hexagonal Ti2Hf [P-62m] by DFT (r2SCAN) → unit cell volume (Z = 2) 114.2 Å³